DFT results

[r²SCAN+rVV10] P21/c Bi2O3(010) on P2/c YTaO4(001): work per unit area to separate the interface into two free surfaces = 0.87 J/m², shortest interatomic distance across the interface = 2.04 Å, interfacial dipole energy = -1.56 eV
[DFT (r2SCAN)] CdBeSe2 (space group Cm), at 300 K: cubic anharmonicity of the forces at classical thermal amplitudes as a percentage of the harmonic term = 20, % of heat-carrying phonon scattering from 4ph processes = 13, Wigner coherence term as a percentage of total κL = 1
[r²SCAN+rVV10] Tl5Se2I (space group I4/mcm): 6s orbital population per Tl atom (occupied states) = 1.8, mean energy of the filled thallium 6s states measured from the valence band edge = -5.00 eV, 6p orbital population per Tl atom (occupied states) = 1.1, 4p orbital population per Se atom (occupied states) = 4.5, mean energy of the filled selenium 4p states measured from the valence band edge = -2.03 eV, 5p orbital population per I atom (occupied states) = 5.1
[DFT (r2SCAN)] BaPt2In3 (space group C2/m): K0 = 81 GPa
[DFT (r2SCAN)] Ir2PtGe4 (space group C2/m) (remark: metallic, and in good metals electrons carry most of the heat): Pugh's ratio B/G = 2.19, longitudinal wave velocity = 4.37 km/s, speed of sound (transverse waves) = 2.33 km/s, average sound velocity = 2.60 km/s, characteristic Debye temperature Θ = 296 K, glass limit of κ_lat = 0.73 W/(m K)
[r²SCAN+U] K3V2Br2F5 (space group I4/mmm): splitting between the top valence band and the next same-spin band = 0.00 eV
[r²SCAN+rVV10] C8H2O3Br2 (space group P-1): E_hull = 235 meV atom⁻¹, E_coh per atom = 5.46 eV per atom, D_calc = 2.51 g/cm3
[MACE-MPA-0 (machine-learned potential)] MgAgInSe2S (space group P1), P1 order with 50% unlike pairs: atomic volume = 27 Å³ per atom
[r²SCAN+rVV10] C14H26AuF6N10Ni2O4P (space group P-1): calculated energy band gap = 2.2 eV
[r²SCAN+U+rVV10] BiTiO3 (space group Ima2): magnetic moment = 0.0 μ_B/atom
[r²SCAN+rVV10 with HSE06 band edges] β-BaB2O4(11-20) covered by rhombohedral Y2C(0001) (remark: this method failed a lab check: a barrier's change between two metals on one substrate): n-type barrier height = 0.13 eV, p-type barrier height = 6.59 eV
[DFT (PBEsol)] Mg2FeH6 (space group Fm-3m): shear modulus (VRH average) = 65.18 GPa, Hill Young's modulus EH = 155.6 GPa, elastic stiffness constant C11 = 173.7 GPa, elastic stiffness constant C12 = 40.11 GPa, elastic stiffness constant C44 = 64.13 GPa